Computed values

η-Cu2Ti4O | SevenNet-l3i5 (machine-learned potential) | formation enthalpy -0.91 eV atom⁻¹